Computed values

Within PET-MAD-S 1.6 (machine-learned potential), Au4BiIn2Sb (Fmmm) is found to have a unit cell volume of 758.8 Å³, a number of atoms in the cell of 32 and a volume per atom of 23.71 Å³.

Within GGA-PBE, TlTe (I4/mcm) is found to have a unit cell volume (16 atoms) of 562.3 Å³.

Al3Fe12Ga (Imm2) was studied in GGA-PBEsol, where its unit cell volume equals 371.5 Å³ and its number of formula units Z equals 2.

AlSbTeZn (R3m) was studied in HSE06+D3, where its unit cell volume (hexagonal axes, 12 atoms) equals 334.1 Å³ and its volume per atom equals 27.84 Å³.

CGePb (P3m1) was studied in MACE-MPA-0 (machine-learned potential), where its unit cell volume equals 118.9 Å³, its number of atoms in the cell equals 6 and its volume per atom equals 19.82 Å³.

Nb2NiP (P21/m) was studied in r²SCAN, where its unit cell volume (8 atoms) equals 115.6 Å³ and its volume per atom equals 14.45 Å³.

Within r²SCAN, Ba8RhAu2In (P2/m) is found to have a unit cell volume (Z = 1) of 593.5 Å³.

Within PET-MAD-S 1.6 (machine-learned potential), AlSnZn (P63mc) is found to have a unit cell volume of 125.7 Å³, a number of formula units Z of 2 and a volume per atom of 20.95 Å³.

Cu3Sn (P63/mmc) was studied in SCAN+rVV10, where its unit cell volume (8 atoms) equals 109.8 Å³ and its volume per atom equals 13.72 Å³.

Within GGA-PBEsol, Al4AsSb3 (P-43m) is found to have a unit cell volume (8 atoms) of 219.9 Å³ and a volume per atom of 27.49 Å³.

Rh4Ir4Pt5 (I4/m) was studied in r²SCAN, where its unit cell volume (26 atoms) equals 375.7 Å³ and its volume per atom equals 14.45 Å³.

B2C2LiNa (Pbam) was studied in r²SCAN, where its unit cell volume equals 211.0 Å³ and its number of formula units Z equals 4.